{"formula": "yttrium scandium nitride YSc₂N₃", "sg": "P3̄m1", "case": "N interstitial (Nᵢ), Δμ at the growth limit of lowest defect ΔH_f", "xc": "r2SCAN with HSE06 band edges", "remark": "further charges may be stable", "formation energy in the +2 charge state with the Fermi level at the valence band maximum [eV]": 3.59, "formation energy in the +1 charge state with the Fermi level at the valence band maximum [eV]": 3.96, "formation energy in the 0 charge state with the Fermi level at the valence band maximum [eV]": 4.71, "formation energy in the -1 charge state with the Fermi level at the valence band maximum [eV]": 5.55}
{"formula": "lakargiite (calcium zirconium oxide)", "case": "vacancy on the Ca sublattice (VCa), Δμ at the growth limit of lowest defect ΔH_f", "xc": "r2SCAN with HSE06 band edges", "remark": "further charges may be stable", "formation energy in the +4 charge state with the Fermi level at the valence band maximum [eV]": 0.57, "formation energy in the +3 charge state with the Fermi level at the valence band maximum [eV]": 0.58, "formation energy in the +2 charge state with the Fermi level at the valence band maximum [eV]": 1.36, "formation energy in the +1 charge state with the Fermi level at the valence band maximum [eV]": 2.82, "formation energy in the 0 charge state with the Fermi level at the valence band maximum [eV]": 4.01, "formation energy in the -2 charge state with the Fermi level at the valence band maximum [eV]": 6.23}
{"formula": "yttrium magnesium aluminum selenide YMgAlSe₄", "sg": "Imma", "case": "interstitial H (Hᵢ), Δμ at the growth limit of lowest defect ΔH_f", "xc": "r2SCAN+rVV10 with HSE06 band edges", "formation energy in the +1 charge state with the Fermi level at the valence band maximum [eV]": 0.22, "formation energy in the -1 charge state with the Fermi level at the valence band maximum [eV]": 2.74}
{"formula": "WOBr₄ (tungsten(VI) oxytetrabromide)", "sg": "I4", "case": "Nb on the W site (NbW), in equilibrium with the host's decomposition products", "xc": "r2SCAN+rVV10 with HSE06 band edges", "remark": "further charges may be stable", "formation energy in the -1 charge state with the Fermi level at the valence band maximum [eV]": 2.12}
{"formula": "CaSi₂O₅", "sg": "P1̄", "case": "vacancy on the O sublattice (VO), Wyckoff position 2i (0.07, 0.2, 0.39), at the chemical potential limit that most favours the defect", "xc": "r2SCAN with HSE06 band edges", "formation energy in the +2 charge state with the Fermi level at the valence band maximum [eV]": -5.71, "formation energy in the +1 charge state with the Fermi level at the valence band maximum [eV]": -1.66, "formation energy in the 0 charge state with the Fermi level at the valence band maximum [eV]": 1.38, "formation energy in the -1 charge state with the Fermi level at the valence band maximum [eV]": 7.74, "formation energy in the -2 charge state with the Fermi level at the valence band maximum [eV]": 14.38}
{"formula": "calcium magnesium arsenide Ca₂MgAs₂", "sg": "Cmc2₁", "case": "La on the Ca site (LaCa), 4a site, fractional coordinates 0, 0.2, 0.34, growth limit where the defect forms most readily", "xc": "r2SCAN+rVV10 with HSE06 band edges", "formation energy in the +1 charge state with the Fermi level at the valence band maximum [eV]": -0.84, "formation energy in the 0 charge state with the Fermi level at the valence band maximum [eV]": 1.03}
{"formula": "sulvanite-type copper tantalum sulfide", "sg": "P4̄3m", "case": "Ti on the Ta site (TiTa), Δμ at the growth limit of lowest defect ΔH_f", "xc": "r2SCAN with HSE06 band edges", "remark": "further charges may be stable", "formation energy in the 0 charge state with the Fermi level at the valence band maximum [eV]": 0.82, "formation energy in the -1 charge state with the Fermi level at the valence band maximum [eV]": 1.14}
{"formula": "okayamalite (Ca₂SiB₂O₇)", "case": "Li on the Ca site (LiCa), Δμ at the growth limit of lowest defect ΔH_f", "xc": "r2SCAN with HSE06 band edges", "remark": "further charges may be stable", "formation energy in the +1 charge state with the Fermi level at the valence band maximum [eV]": 2.21, "formation energy in the 0 charge state with the Fermi level at the valence band maximum [eV]": 1.57, "formation energy in the -1 charge state with the Fermi level at the valence band maximum [eV]": 3.58}
{"formula": "InGeTe3", "sg": "R-3", "case": "Sb on Te's site, in the growth that favours it most", "xc": "r2SCAN+rVV10 with HSE06 band edges", "formation energy in the +1 charge state with the Fermi level at the valence band maximum [eV]": 0.28, "formation energy in the 0 charge state with the Fermi level at the valence band maximum [eV]": 1.21, "formation energy in the -1 charge state with the Fermi level at the valence band maximum [eV]": 1.48}
{"formula": "Sr₂BN₂F", "sg": "Pnma", "case": "N-on-F antisite defect (NF), Δμ at the growth limit of lowest defect ΔH_f", "xc": "r2SCAN with HSE06 band edges", "remark": "further charges may be stable", "formation energy in the +4 charge state with the Fermi level at the valence band maximum [eV]": 2.02, "formation energy in the +2 charge state with the Fermi level at the valence band maximum [eV]": 1.40, "formation energy in the +1 charge state with the Fermi level at the valence band maximum [eV]": 1.39, "formation energy in the 0 charge state with the Fermi level at the valence band maximum [eV]": 2.68, "formation energy in the -1 charge state with the Fermi level at the valence band maximum [eV]": 4.59}
{"formula": "ordered Mg₀.₂₅Cd₀.₇₅Te", "sg": "I4̄2m", "case": "interstitial H (Hᵢ), Δμ at the growth limit of lowest defect ΔH_f", "xc": "r2SCAN+rVV10 with HSE06 band edges", "formation energy in the +1 charge state with the Fermi level at the valence band maximum [eV]": 1.07, "formation energy in the -1 charge state with the Fermi level at the valence band maximum [eV]": 3.34}
{"formula": "YAlF6", "sg": "Fm-3m", "case": "interstitial F, in the growth that favours it most", "xc": "r2SCAN with HSE06 band edges", "formation energy in the 0 charge state with the Fermi level at the valence band maximum [eV]": 1.79, "formation energy in the -1 charge state with the Fermi level at the valence band maximum [eV]": 4.77}